Calculated properties

Task: estimate the r2SCAN meta-GGA result for trigonal Ba1 Li2 Mg1 O8 P2 (space group P3̄).
Answer: Ba 5p PDOS per atom integrated over occupied states 5.9, band center ε_5p − E_VBM of occupied Ba states -9.90 eV, P 3p PDOS per atom integrated over occupied states 1.1, band center ε_3p − E_VBM of occupied P states -4.75 eV, O 2p PDOS per atom integrated over occupied states 5.2 and band center ε_2p − E_VBM of occupied O states -2.42 eV

Q: What does r2SCAN+U give for rhombohedral Mo1 Nb3 O24 P6 (space group R3)?
A: The Nb 4d PDOS per atom integrated over occupied states is 2.5, the band center ε_4d − E_VBM of occupied Nb states is -6.33 eV, the Mo 4d PDOS per atom integrated over occupied states is 4.0, the band center ε_4d − E_VBM of occupied Mo states is -2.45 eV, the P 3p PDOS per atom integrated over occupied states is 1.0 and the band center ε_3p − E_VBM of occupied P states is -6.86 eV.

Task: estimate the r2SCAN+rVV10 result for orthorhombic As3 In2 K3 (space group Cmce).
Answer: K 3p PDOS per atom integrated over occupied states 6.0, band center ε_3p − E_VBM of occupied K states -14.45 eV, In 5s PDOS per atom integrated over occupied states 1.1, band center ε_5s − E_VBM of occupied In states -5.53 eV, In 5p PDOS per atom integrated over occupied states 1.8 and As 4s PDOS per atom integrated over occupied states 1.6

Q: What does r2SCAN+U give for K3U2ZrO9 (space group P3m1)?
A: The Zr 4d PDOS per atom integrated over occupied states is 1.7, the band center ε_4d − E_VBM of occupied Zr states is -3.68 eV, the O 2p PDOS per atom integrated over occupied states is 4.7 and the band center ε_2p − E_VBM of occupied O states is -2.83 eV.

Q: What does r2SCAN meta-GGA give for orthorhombic La1 Si1 Sn1 (space group Cmcm)?
A: The Sn 5p PDOS per atom integrated over occupied states is 2.6, the E_F-referenced center of mass of the occupied Sn 5p partial DOS is -2.30 eV, the Si 3p PDOS per atom integrated over occupied states is 2.8 and the E_F-referenced center of mass of the occupied Si 3p partial DOS is -2.54 eV.

Q: What does r2SCAN+rVV10 give for orthorhombic Bi1 Ga1 La4 N1 (space group Cmcm)?
A: The N 2p PDOS per atom integrated over occupied states is 3.8 and the E_F-referenced center of mass of the occupied N 2p partial DOS is -3.42 eV.

Q: What does r2SCAN meta-GGA give for tetragonal Ag1 Ba1 Rh1 Sn2 (space group I4̄m2)?
A: The Sn 5s PDOS per atom integrated over occupied states is 1.6, the E_F-referenced center of mass of the occupied Sn 5s partial DOS is -7.53 eV, the Sn 5p PDOS per atom integrated over occupied states is 3.1 and the E_F-referenced center of mass of the occupied Sn 5p partial DOS is -2.55 eV.

Task: estimate the r2SCAN meta-GGA result for Ca2AuGe (space group P21/m).
Answer: Au 5d PDOS per atom integrated over occupied states 9.8, E_F-referenced center of mass of the occupied Au 5d partial DOS -4.71 eV, Ge 4s PDOS per atom integrated over occupied states 1.7, E_F-referenced center of mass of the occupied Ge 4s partial DOS -8.09 eV, Ge 4p PDOS per atom integrated over occupied states 4.0 and E_F-referenced center of mass of the occupied Ge 4p partial DOS -1.75 eV

Q: What does r2SCAN meta-GGA give for orthorhombic Pt3 Y2 Zn5 (space group Cmc2₁)?
A: The Y 4d PDOS per atom integrated over occupied states is 2.4, the E_F-referenced center of mass of the occupied Y 4d partial DOS is -2.86 eV, the Pt 5d PDOS per atom integrated over occupied states is 9.3, the E_F-referenced center of mass of the occupied Pt 5d partial DOS is -3.46 eV, the Zn 3d PDOS per atom integrated over occupied states is 10 and the E_F-referenced center of mass of the occupied Zn 3d partial DOS is -7.36 eV.

Task: estimate the r2SCAN meta-GGA result for hexagonal Rh1 Sn1 Zr1 (space group P6̄2m).
Answer: Zr 4d PDOS per atom integrated over occupied states 2.9, E_F-referenced center of mass of the occupied Zr 4d partial DOS -2.66 eV, Rh 4d PDOS per atom integrated over occupied states 8.4, E_F-referenced center of mass of the occupied Rh 4d partial DOS -3.06 eV, Sn 5s PDOS per atom integrated over occupied states 1.3 and E_F-referenced center of mass of the occupied Sn 5s partial DOS -8.52 eV

Task: estimate the r2SCAN meta-GGA result for Tm5In3 (space group P63/mcm).
Answer: Tm 5d PDOS per atom integrated over occupied states 1.9, E_F-referenced center of mass of the occupied Tm 5d partial DOS -1.35 eV, In 5s PDOS per atom integrated over occupied states 1.2, E_F-referenced center of mass of the occupied In 5s partial DOS -5.50 eV, In 5p PDOS per atom integrated over occupied states 2.6 and E_F-referenced center of mass of the occupied In 5p partial DOS -1.49 eV

Task: estimate the r2SCAN+rVV10 result for CuNiMnTe3 (space group P21/m).
Answer: Te 5s PDOS per atom integrated over occupied states 1.9, E_F-referenced center of mass of the occupied Te 5s partial DOS -11.49 eV, Te 5p PDOS per atom integrated over occupied states 4.4 and E_F-referenced center of mass of the occupied Te 5p partial DOS -3.15 eV

Q: What does r2SCAN+rVV10 give for orthorhombic Ba5 Cd2 F1 Sb5 (space group Cmcm)?
A: The Sb 5p PDOS per atom integrated over occupied states is 4.5, the E_F-referenced center of mass of the occupied Sb 5p partial DOS is -1.73 eV, the F 2p PDOS per atom integrated over occupied states is 5.7 and the E_F-referenced center of mass of the occupied F 2p partial DOS is -6.03 eV.

Task: estimate the r2SCAN meta-GGA result for Fe3NiSb12 (space group R-3).
Answer: Sb 5p PDOS per atom integrated over occupied states 3.3 and E_F-referenced center of mass of the occupied Sb 5p partial DOS -2.93 eV

Q: What does r2SCAN+rVV10 give for monoclinic C₈H₈CuN₄NaO₂Se₄ (space group P2₁/c)?
A: The N 2p PDOS per atom integrated over occupied states is 3.5, the band center ε_2p − E_VBM of occupied N states is -5.11 eV, the H 1s PDOS per atom integrated over occupied states is 0.5, the band center ε_1s − E_VBM of occupied H states is -7.50 eV, the Se 4p PDOS per atom integrated over occupied states is 4.2 and the band center ε_4p − E_VBM of occupied Se states is -2.89 eV.

Q: What does r2SCAN meta-GGA give for tetragonal Au2 Er5 Sb1 (space group I4/mcm)?
A: The Sb 5p PDOS per atom integrated over occupied states is 3.8 and the E_F-referenced center of mass of the occupied Sb 5p partial DOS is -3.10 eV.

Q: What does r2SCAN meta-GGA give for cubic Pd1 Pu1 Ru1 U1 (space group F4̄3m)?
A: The U 6d PDOS per atom integrated over occupied states is 2.9, the E_F-referenced center of mass of the occupied U 6d partial DOS is -2.62 eV, the U 5f PDOS per atom integrated over occupied states is 2.9, the E_F-referenced center of mass of the occupied U 5f partial DOS is -1.29 eV, the Pu 6d PDOS per atom integrated over occupied states is 2.5 and the E_F-referenced center of mass of the occupied Pu 6d partial DOS is -2.77 eV.

Q: What does r2SCAN meta-GGA give for orthorhombic Ge1 Nb5 Ru6 (space group Immm)?
A: The Ge 4p PDOS per atom integrated over occupied states is 2.8 and the E_F-referenced center of mass of the occupied Ge 4p partial DOS is -4.50 eV.

Q: What does r2SCAN meta-GGA give for orthorhombic Al6 Pd5 Sr3 (space group Pmmn)?
A: The Pd 4d PDOS per atom integrated over occupied states is 9.4, the E_F-referenced center of mass of the occupied Pd 4d partial DOS is -3.51 eV, the Al 3p PDOS per atom integrated over occupied states is 2.3 and the E_F-referenced center of mass of the occupied Al 3p partial DOS is -2.81 eV.

Q: What does r2SCAN meta-GGA give for rhombohedral Ca1 Cu1 Ni2 (space group R3m)?
A: The Ni 3d PDOS per atom integrated over occupied states is 9.0, the E_F-referenced center of mass of the occupied Ni 3d partial DOS is -1.74 eV, the Cu 3d PDOS per atom integrated over occupied states is 9.8 and the E_F-referenced center of mass of the occupied Cu 3d partial DOS is -3.16 eV.

Q: What does r2SCAN+U give for monoclinic Ni1 O12 Ru2 Sr6 (space group C2/m)?
A: The Ni 3d PDOS per atom integrated over occupied states is 8.2, the band center ε_3d − E_VBM of occupied Ni states is -2.87 eV, the Ru 4d PDOS per atom integrated over occupied states is 5.6, the band center ε_4d − E_VBM of occupied Ru states is -4.42 eV, the O 2p PDOS per atom integrated over occupied states is 5.1 and the band center ε_2p − E_VBM of occupied O states is -2.56 eV.

Task: estimate the r2SCAN meta-GGA result for Gd4IrCd (space group F-43m).
Answer: Gd 5d PDOS per atom integrated over occupied states 2.2, E_F-referenced center of mass of the occupied Gd 5d partial DOS -1.64 eV, Gd 4f PDOS per atom integrated over occupied states 7.0, E_F-referenced center of mass of the occupied Gd 4f partial DOS -5.39 eV, Ir 5d PDOS per atom integrated over occupied states 8.0 and E_F-referenced center of mass of the occupied Ir 5d partial DOS -2.78 eV

Task: estimate the r2SCAN meta-GGA result for tetragonal Ge1 Ni2 Zr2 (space group P4/mbm).
Answer: Zr 4d PDOS per atom integrated over occupied states 3.1, E_F-referenced center of mass of the occupied Zr 4d partial DOS -2.63 eV, Ni 3d PDOS per atom integrated over occupied states 8.8, E_F-referenced center of mass of the occupied Ni 3d partial DOS -2.40 eV, Ge 4s PDOS per atom integrated over occupied states 1.4 and E_F-referenced center of mass of the occupied Ge 4s partial DOS -9.25 eV

Task: estimate the r2SCAN+rVV10 result for monoclinic Ca2 La3 Te6 Y1 (space group C2/m).
Answer: Te 5p PDOS per atom integrated over occupied states 4.7 and E_F-referenced center of mass of the occupied Te 5p partial DOS -4.03 eV